## β-PtO2 [Pnnm], S on O's site, in equilibrium with the phases into which the crystal would decompose
r²SCAN with HSE06 band edges results
formation energy in the +2 charge state with the Fermi level at the valence band maximum: 4.12 eV
formation energy in the +1 charge state with the Fermi level at the valence band maximum: 3.78 eV
formation energy in the 0 charge state with the Fermi level at the valence band maximum: 3.67 eV

## Zr3N4 [Pnma], Al dopant on a Zr site (Al_Zr), equilibrated with the material's decomposition phases, lattice site 4c (0.07, 0.25, 0.12)
r²SCAN with HSE06 band edges results
formation energy in the +3 charge state with the Fermi level at the valence band maximum: 1.71 eV
formation energy in the +2 charge state with the Fermi level at the valence band maximum: 2.33 eV
formation energy in the +1 charge state with the Fermi level at the valence band maximum: 3.32 eV
formation energy in the -1 charge state with the Fermi level at the valence band maximum: 3.17 eV